Computed values

At the LDA level, Al2LiKSi2 (P4mm) shows a cell volume of 129.9 Å³, a number of formula units Z of 1 and a volume per atom of 21.66 Å³.